{"compound": "Pd3Ge", "space_group": "Fm-3m", "method": "DFT-r2SCAN", "conventional cell volume (16 atoms) [Å³]": 237.4, "volume per atom [Å³]": 14.84}
{"compound": "Li5CdAg6Sn4", "space_group": "Fmm2", "method": "DFT-PBE", "conventional cell volume [Å³]": 1210, "number of atoms in the cell": 64}
{"compound": "Cu2Si", "space_group": "Cm", "method": "DFT-r2SCAN", "conventional cell volume (Z = 4) [Å³]": 145.6}
{"compound": "ZrCrGaC", "space_group": "P3m1", "method": "DFT-r2SCAN", "conventional cell volume (16 atoms) [Å³]": 230.7}
{"compound": "CoNi2Cd", "space_group": "P4/mmm", "method": "MS-B86bl", "conventional cell volume [Å³]": 51.09, "number of atoms in the cell": 4}
{"compound": "Ti4Ge2AlPb", "space_group": "P2/m", "method": "DFT-HSE06", "conventional cell volume (8 atoms) [Å³]": 149.1}
{"compound": "La3YBi4", "space_group": "Cmmm", "method": "DFT-PBEsol", "conventional cell volume [Å³]": 544.4, "number of atoms in the cell": 16}
{"compound": "CuRe8Te8Se8Cl31", "space_group": "P1", "method": "HSE06+D3", "conventional cell volume (56 atoms) [Å³]": 1454}
{"compound": "Rh4Co", "space_group": "I4/m", "method": "MACE-MPA-0 (machine-learned potential)", "conventional cell volume (Z = 2) [Å³]": 136.9}
{"compound": "NiAu2InBi", "space_group": "P3m1", "method": "DFT-r2SCAN", "conventional cell volume [Å³]": 226.6, "number of formula units Z": 2, "volume per atom [Å³]": 22.66}
{"compound": "BaCrSe2", "space_group": "Cmcm", "method": "DFT-PBE", "conventional cell volume [Å³]": 459.5, "number of formula units Z": 4}
{"compound": "SrPtAs", "space_group": "P63/mmc", "method": "DFT-HSE06", "conventional cell volume (6 atoms) [Å³]": 142.1}